Computed values

crystal & theory & remark & result \\
\hline
Zn$_{0.75}$Mg$_{0.25}$Se$_{0.25}$Te$_{0.75}$/Cd$_{0.9375}$Mg$_{0.0625}$Se$_{0.8125}$Te$_{0.1875}$ heterojunction, (110) orientation, at the in-plane lattice constant of GaSb & HSE06 with spin–orbit coupling & - & conduction band step from Zn$_{0.75}$Mg$_{0.25}$Se$_{0.25}$Te$_{0.75}$ to Cd$_{0.9375}$Mg$_{0.0625}$Se$_{0.8125}$Te$_{0.1875}$ -0.913 eV; valence band step from Cd$_{0.9375}$Mg$_{0.0625}$Se$_{0.8125}$Te$_{0.1875}$ to Zn$_{0.75}$Mg$_{0.25}$Se$_{0.25}$Te$_{0.75}$ 0.298 eV; calculated energy gap of Zn$_{0.75}$Mg$_{0.25}$Se$_{0.25}$Te$_{0.75}$ 1.95 eV; calculated energy gap of Cd$_{0.9375}$Mg$_{0.0625}$Se$_{0.8125}$Te$_{0.1875}$ 1.34 eV \\
InGaP (56.25% In)/InP heterojunction, (001) orientation, at the in-plane lattice constant of InP & HSE06 with spin–orbit coupling & - & conduction band step from In$_{0.5625}$Ga$_{0.4375}$P to InP -0.159 eV; valence band step from InP to In$_{0.5625}$Ga$_{0.4375}$P 0.183 eV; calculated energy gap of In$_{0.5625}$Ga$_{0.4375}$P 1.360 eV; calculated energy gap of InP 1.384 eV \\
LaGaO$_3$/BiAlO$_3$ heterojunction, (001) orientation, at the in-plane lattice constant of BiAlO$_3$ & a dielectric-dependent hybrid with spin–orbit coupling & this method failed a lab check: barrier for electrons & conduction band step from LaGaO$_3$ to BiAlO$_3$ -1.199 eV \\
β-Ga$_2$O$_3$/β-Al$_{1.25}$In$_{0.5}$Ga$_{0.25}$O$_3$ heterojunction, (010) orientation, at the in-plane lattice constant of β-Ga$_2$O$_3$ & a dielectric-dependent hybrid with spin–orbit coupling & - & conduction band step from β-Ga$_2$O$_3$ to β-Al$_{1.25}$In$_{0.5}$Ga$_{0.25}$O$_3$ 0.429 eV; calculated energy gap of β-Ga$_2$O$_3$ 5.04 eV; calculated energy gap of β-Al$_{1.25}$In$_{0.5}$Ga$_{0.25}$O$_3$ 5.59 eV \\
InAlP (75% In)/InAlP (87.5% In) heterojunction, (001) orientation, at the in-plane lattice constant of InP & HSE06 with spin–orbit coupling & - & conduction band step from In$_{0.75}$Al$_{0.25}$P to In$_{0.875}$Al$_{0.125}$P -0.163 eV; valence band step from In$_{0.875}$Al$_{0.125}$P to In$_{0.75}$Al$_{0.25}$P -0.023 eV; calculated energy gap of In$_{0.75}$Al$_{0.25}$P 1.759 eV; calculated energy gap of In$_{0.875}$Al$_{0.125}$P 1.573 eV \\
β-(Al0.375Ga0.625)2O3/β-(Al0.125Ga0.875)2O3 heterojunction, (010) orientation, at the in-plane lattice constant of β-(Al0.375Ga0.625)2O3 & a dielectric-dependent hybrid with spin–orbit coupling & - & conduction band step from β-(Al0.375Ga0.625)2O3 to β-(Al0.125Ga0.875)2O3 -0.556 eV; calculated energy gap of β-(Al0.375Ga0.625)2O3 5.973 eV; calculated energy gap of β-(Al0.125Ga0.875)2O3 5.424 eV \\
β-AlGaO$_3$/β-(Al$_{0.375}$Ga$_{0.625}$)$_2$O$_3$ heterojunction, (010) orientation, at the in-plane lattice constant of β-Al$_{0.5}$Ga$_{1.5}$O$_3$ & a dielectric-dependent hybrid with spin–orbit coupling & - & conduction band step from β-AlGaO3 to β-(Al0.375Ga0.625)2O3 -0.325 eV; calculated energy gap of β-AlGaO$_3$ 6.26 eV; calculated energy gap of β-(Al0.375Ga0.625)2O3 5.91 eV \\
AlGaSb (62.5% Al)/InGaSb (56.25% In) heterojunction, (110) orientation, at the in-plane lattice constant of In$_{0.5625}$Ga$_{0.4375}$Sb & HSE06 with spin–orbit coupling & - & conduction band step from Al$_{0.625}$Ga$_{0.375}$Sb to In$_{0.5625}$Ga$_{0.4375}$Sb -0.440 eV; valence band step from In$_{0.5625}$Ga$_{0.4375}$Sb to Al$_{0.625}$Ga$_{0.375}$Sb -0.176 eV; calculated energy gap of Al$_{0.625}$Ga$_{0.375}$Sb 0.793 eV; calculated energy gap of In$_{0.5625}$Ga$_{0.4375}$Sb 0.176 eV \\
Zn$_{0.125}$Cd$_{0.875}$S$_{0.6875}$Se$_{0.3125}$/ZnCdSe (50% Zn) heterojunction, (001) orientation, at the in-plane lattice constant of InP & HSE06 with spin–orbit coupling & - & conduction band step from Zn$_{0.125}$Cd$_{0.875}$S$_{0.6875}$Se$_{0.3125}$ to Zn$_{0.5}$Cd$_{0.5}$Se 0.194 eV; valence band step from Zn$_{0.5}$Cd$_{0.5}$Se to Zn$_{0.125}$Cd$_{0.875}$S$_{0.6875}$Se$_{0.3125}$ -0.316 eV; calculated energy gap of Zn$_{0.125}$Cd$_{0.875}$S$_{0.6875}$Se$_{0.3125}$ 1.873 eV; calculated energy gap of Zn$_{0.5}$Cd$_{0.5}$Se 1.751 eV \\
In0.1875Al0.375Ga0.4375N/GaN on ZnO(0001) & HSE06 with spin–orbit coupling & - & conduction band step from In$_{0.1875}$Al$_{0.375}$Ga$_{0.4375}$N to GaN 0.040 eV; calculated energy gap of In$_{0.1875}$Al$_{0.375}$Ga$_{0.4375}$N 3.158 eV; calculated energy gap of GaN 3.036 eV \\
SiGe (37.5% Ge)/Si heterojunction, (001) orientation, at the in-plane lattice constant of Si$_{0.75}$Ge$_{0.25}$ & HSE06 with spin–orbit coupling & - & conduction band step from Si$_{0.625}$Ge$_{0.375}$ to Si -0.284 eV; valence band step from Si to Si$_{0.625}$Ge$_{0.375}$ 0.269 eV; calculated energy gap of Si$_{0.625}$Ge$_{0.375}$ 0.976 eV; calculated energy gap of Si 0.961 eV \\
GaAsP (6.25% P)/InAlP (18.75% In) heterojunction, (001) orientation, at the in-plane lattice constant of GaAs & HSE06 with spin–orbit coupling & - & conduction band step from GaAs$_{0.9375}$P$_{0.0625}$ to In$_{0.1875}$Al$_{0.8125}$P -0.170 eV; valence band step from In$_{0.1875}$Al$_{0.8125}$P to GaAs$_{0.9375}$P$_{0.0625}$ 0.855 eV; calculated energy gap of GaAs$_{0.9375}$P$_{0.0625}$ 1.35 eV; calculated energy gap of In$_{0.1875}$Al$_{0.8125}$P 2.04 eV \\